DFT results

compound & symmetry & functional & average QTAIM charge of Ti [e] & average QTAIM charge of P [e] & average QTAIM charge of O [e] \\
\hline
TiP2O7 & P21/c & r²SCAN & 2.48 & 3.91 & -1.47 \\